Simulation summary

With time-dependent r²SCAN, we obtain for RuNbO4 [I41md] a main peak of electron energy loss by TDDFT of 27.5 eV.